| compound | symmetry | functional | remark | barrier to splitting gaseous H2 in r2SCAN [eV] |
|---|---|---|---|---|
| (101)-oriented Au6NiLi surface | No. 47 | r2SCAN meta-GGA | on the first side of (101), with the saddle 0.04 eV below the gas | 0 |
| (010)-oriented InCo2Tb2 surface | No. 65 | the study of a molecule's splitting in DFT (r2SCAN, on a path from the gas that only a learned potential relaxed) | on the Tb side of (010) | 0 |